Calculated properties

* InGaZnO<sub>4</sub> (space group P2/m), complex of an O vacancy and an O vacancy (V<sub>O</sub>–V<sub>O</sub>), long-range-ordered alloy: r2SCAN (remark: v_O–v_O(+4) may not be converged) metastable charge-state transition level (+4/+3) referenced to the VBM 1.11 eV
* wurtzite GaN (space group P6<sub>3</sub>mc), complex of the H interstitial and S replacing N (H<sub>i</sub>–S<sub>N</sub>): r2SCAN metastable charge-state transition level (+2/+1) referenced to the VBM 2.30 eV, metastable charge-state transition level (+1/0) referenced to the VBM 0.88 eV